| crystal | space group | theory | result |
|---|---|---|---|
| C12H12N2O5S | P-1 | r2SCAN+rVV10 | unit-cell volume 593.9 Å³; number of formula units Z 2 |
| EuAmZrVO6 | Cm | r2SCAN+U | unit cell volume (Z = 2) 255.0 Å³ |
| Ba2AuSb | Fm-3m | DFT-r2SCAN | cell volume (Z = 4) 564.6 Å³; volume per atom 35.29 Å³ |
| PbSnMgSe3 | Imm2 | DFT-PBEsol | unit-cell volume 303.6 Å³; number of formula units Z 2 |
| MoAlN | P4/nmm | PET-MAD-S 1.6 (machine-learned potential) | cell volume (Z = 2) 74.13 Å³ |
| Nb5MoRu4 | P4/mmm | DFT-r2SCAN | volume of the unit cell 159.7 Å³; number of atoms in the cell 10 |
| B19 TiPt | Pmma | r2SCAN+D3(BJ)-ATM+SOC | conventional cell volume (Z = 2) 61.01 Å³; volume per atom 15.25 Å³ |
| ordered SrZr0.5Ti0.5O3 | Fm-3m | RPBE | volume of the unit cell (40 atoms) 543.3 Å³ |
| BaTa3Zn5 | P-3m1 | DFT-r2SCAN | volume of the unit cell (72 atoms) 1496 Å³ |
| CaZnSi | Pnma | DFT-r2SCAN | unit-cell volume (12 atoms) 236.3 Å³; volume per atom 19.69 Å³ |
| Y2RhNi | P4/mmm | DFT-PBEsol | volume of the conventional unit cell (4 atoms) 75.91 Å³ |
| ordered MgIn0.75Ga0.25 | P4/mmm | DFT-PBEsol | volume of the conventional unit cell 172.2 Å³; number of atoms in the cell 8; volume per atom 21.52 Å³ |